First-principles data

Cr7C3 (heptachromium tricarbide) (Pnma) by r2SCAN-L => unit cell volume 374.0 Å³, number of formula units Z 4
NbMo2S3Se3 (P3m1) by rev-vdW-DF2 => volume of the unit cell (9 atoms) 175.2 Å³